Computed values

- HfS2 (R-3m), interstitial Li: HSE06 hybrid DFT (0/+1) defect level above the top of the valence band 1.76 eV, donor ionization energy (0/+1) 0.02 eV
- orthorhombic HfPd₂Sn (Pmmn, #59): r2SCAN meta-GGA shear modulus G 33.1 GPa, elastic modulus 92.9 GPa, Poisson's coefficient ν 0.40, D_calc 12 g cm⁻³, bulk modulus of elasticity 160 GPa, universal elastic anisotropy (AU) 2.3